We ran r2SCAN+rVV10 on orthorhombic RbLuMnSe3 (space group Cmcm, no. 63) and found that its cell volume V is 663.1 Å³ and its number of formula units Z is 4. We ran HISS on monoclinic CaAs2 (space group P2_1/m, no. 11) and found that its cell volume V (Z = 2) is 138.6 Å³ and its volume per atom is 23.11 Å³. When Ta2Te8ICl (space group P1) is calculated with rev-vdW-DF2, the volume of the unit cell is 369.4 Å³ and the number of atoms in the cell is 12. We ran PBEsol on Pt10CuNi (space group Imm2) and found that its cell volume V (Z = 2) is 348.7 Å³. When orthorhombic Ta4Ru3RhGa2Al2 (space group Imm2, no. 44) is calculated with SevenNet-l3i5 (machine-learned potential), the unit cell volume is 371.7 Å³, the number of formula units Z is 2 and the volume per atom is 15.49 Å³. We ran r2SCAN+D4 on 1T-titanium ditelluride (space group P-3m1, no. 164) and found that its unit cell volume is 83.04 Å³ and its number of formula units Z is 1. When tetragonal Sc2RuPt (space group P4/mmm, no. 123) is calculated with r2SCAN, the unit cell volume is 67.46 Å³ and the number of formula units Z is 1. When monoclinic Lu2C3N6 (space group C2/m, no. 12) is calculated with r2SCAN, the volume of the unit cell is 264.8 Å³, the number of formula units Z is 2 and the volume per atom is 12.04 Å³.